According to r2SCAN+rVV10, Hf<sub>3</sub>Se<sub>2</sub> (I4/mmm) has a cell volume (Z = 2) of 211.0 Å³ and a volume per atom of 21.10 Å³.
According to r2SCAN+rVV10, technetium heptafluoride (Aea2) has a volume of the conventional unit cell of 420.5 Å³ and a number of atoms in the cell of 32.
At the HISS level, SrRuTeO<sub>6</sub> (P312) shows a volume of the conventional unit cell of 125.1 Å³ and a number of formula units Z of 1.
At the DFT-r2SCAN level, Mg<sub>2</sub>TiPt<sub>9</sub> (P4/mmm) shows a volume of the unit cell (Z = 1) of 181.1 Å³.
According to PET-OMat-S (machine-learned potential), SiCoGe (Pnma) has a conventional cell volume (12 atoms) of 173.4 Å³.
According to SevenNet-0 (machine-learned potential), ScGaO<sub>3</sub> (R3c) has a cell volume V (hexagonal axes, 30 atoms) of 329.4 Å³.
At the DFT (LDA) level, Au3In (Pm-3m) shows a unit-cell volume (Z = 1) of 70.29 Å³.
At the PET-MAD-S 1.6 (machine-learned potential) level, TaNbAu (P4/nmm) shows a volume of the conventional unit cell (Z = 2) of 106.6 Å³ and a volume per atom of 17.76 Å³.
At the DFT-r2SCAN level, GdScUO<sub>6</sub> (Pmmn) shows a conventional cell volume of 216.2 Å³ and a number of formula units Z of 2.
At the DFT-r2SCAN level, CrThSe<sub>3</sub> (Pnma) shows a conventional cell volume (20 atoms) of 476.8 Å³.
At the r2SCAN+rVV10 level, NaC<sub>4</sub> (R-3m) shows a cell volume (hexagonal axes) of 481.5 Å³, a number of formula units Z of 6 and a volume per atom of 16.05 Å³.
According to SCAN, SrYPb6 (Fm-3m) has a unit cell volume of 943.5 Å³ and a number of atoms in the cell of 32.